First-principles data

crystal & symmetry & case & functional & remark & vacuum work function [eV] \\
\hline
AlFe$_4$Sc & F$\bar{4}$3m & (111) face, half a layer of Fe termination above Al & DFT-r2SCAN & - & 4.0 \\
NiLuO$_3$ & Imma & (001) face, half a layer of Lu termination above half a layer of O, O, half a layer of Lu and 2 Ni & DFT-r2SCAN & - & 3.7 \\
MoVNb$_2$ & Fm$\bar{3}$m & (110) face, 4.5 Å film & DFT-PBEsol & - & 4.5 \\
Y3AlSe2 & - & (001) film, about 13 Å thick (on the ordered crystal's own axes) & HSE12s & doubtful & 2.6 \\